DFT results

Crystal & Symmetry & Method & Result \\
\hline
Cu2Al4S7 & C2 & HSE & cell volume V 516.1 Å³; number of atoms in the cell 26 \\
Zn2SSe & P3m1 & GGA-PBEsol & cell volume V 83.23 Å³; number of formula units Z 1 \\
cristobalite-type aluminum orthophosphate & I4̄, tetragonal & GGA-PBEsol & cell volume V (12 atoms) 189.2 Å³ \\
CdO (cadmium(II) oxide) & P3m1, trigonal & r²SCAN & cell volume V (Z = 6) 195.6 Å³; volume per atom 16.30 Å³ \\
PdCu & R-3m & BLYP & cell volume V (hexagonal axes) 87.93 Å³; number of formula units Z 3 \\
ω-titanium & - & GFN1-xTB (tight binding) & cell volume V 54.78 Å³; number of atoms in the cell 3 \\
fluorite-type AuGa₂ & - & GGA-PBEsol & cell volume V 225.1 Å³; number of atoms in the cell 12; volume per atom 18.75 Å³ \\
Hf₂TiN₃ & P3̄m1, trigonal & GGA-PBEsol & cell volume V 64.71 Å³; number of formula units Z 1; volume per atom 10.78 Å³ \\
Nb₃TiC₂Sn₂ & P3m1, trigonal & r²SCAN & cell volume V (Z = 1) 125.4 Å³ \\
Ti₂Ge₃O₁₀ & Cm, monoclinic & GGA-PBEsol & cell volume V 589.2 Å³; number of atoms in the cell 60 \\
ZnTlGaO₄ & R3m, rhombohedral & PET-MAD-S 1.6 (machine-learned potential) & cell volume V (hexagonal axes) 256.6 Å³; number of formula units Z 3 \\
TaNb3C2N2 & P-6m2 & GGA-PBEsol & cell volume V 85.52 Å³; number of formula units Z 1 \\
CdHg₂Se₃ & Imm2, orthorhombic & RPBE & cell volume V 371.7 Å³; number of formula units Z 2 \\
Ba₂CaSeO₆ & Fm3̄m, cubic & SCAN & cell volume V 551.7 Å³; number of formula units Z 4 \\
La₆Ir₂Pt & P3̄1m, trigonal & r²SCAN & cell volume V 304.8 Å³; number of atoms in the cell 9 \\
Al₂B₂N₃Sb & Amm2, orthorhombic & PET-OMAD-S (machine-learned potential) & cell volume V (Z = 2) 226.4 Å³ \\
ordered Ba₀.₅Sr₀.₅RuO₃ & P3m1, trigonal & GGA-PBEsol & cell volume V (10 atoms) 138.8 Å³; volume per atom 13.88 Å³ \\
HfAu₂ & I4/mmm, tetragonal & GGA-PBEsol & cell volume V (Z = 2) 107.1 Å³ \\
ScP₂S₆ & R3, rhombohedral & r2SCAN+rVV10 & cell volume V (hexagonal axes) 611.3 Å³; number of atoms in the cell 27; volume per atom 22.64 Å³ \\
U₃Sb₄ & I4̄3d, cubic & r2SCAN+rVV10 & cell volume V (Z = 4) 780.4 Å³ \\
MnAuGa & P6₃/mmc, hexagonal & PET-OMat-S (machine-learned potential) & cell volume V 97.24 Å³; number of formula units Z 2 \\
ordered ZnS₀.₅Te₀.₅ & P3m1, trigonal & PET-OMat-S (machine-learned potential) & cell volume V (4 atoms) 99.26 Å³ \\
EuC₁₀ & Im3̄, cubic & r²SCAN & cell volume V 1302 Å³; number of atoms in the cell 132 \\
Zr₃N & P6₃22, hexagonal & MS1 & cell volume V (Z = 2) 146.2 Å³; volume per atom 18.27 Å³ \\